We ran PBEsol on ZrAuRh (space group I4mm, tetragonal) and found that its E_f is -0.7 eV/atom.
When ZrCo4Al5 (space group P4/mmm, tetragonal) is calculated with OFR2, the E_f is -0.6 eV/atom.
We ran r²SCAN on SrPdCuGa (space group R3m, rhombohedral) and found that its E_f is -0.5 eV/atom.
We ran r2SCAN+U on Ho3CrO6 (space group R-3, rhombohedral) and found that its E_f is -3.6 eV/atom.
When NiAs-type AlP (space group P63/mmc) is calculated with r²SCAN, the E_f is -0.4 eV/atom. When AlP (F-43m) is measured, the formation enthalpy is -166.5 kJ/mol, or -0.8628 eV/atom (single crystal, 298 K).
When Zr4CoRh (space group P4/nmm, tetragonal) ((2,2) superlattice) is calculated with PBEsol, the E_f is -0.4 eV/atom.
We ran r²SCAN on Sr2GaRuO6 (space group Fm-3m) and found that its E_f is -2.3 eV/atom.
When CuHf2P3 (space group P-4m2) is calculated with WC (remark: doubtful: it includes the strain energy of another functional's geometry), the E_f is -0.8 eV/atom.
When La6InSe5 (space group C2/m) is calculated with r2SCAN+rVV10, the E_f is -2.0 eV/atom.
We ran r2SCAN+rVV10 on YTeF (space group P4/nmm, tetragonal) and found that its E_f is -2.9 eV/atom.
We ran r²SCAN on SrRh2SnBi (space group P4/nmm) and found that its E_f is -0.6 eV/atom.
When Li2CaOSe (space group P4/mmm, tetragonal) is calculated with LDA, the E_f is -2.1 eV/atom.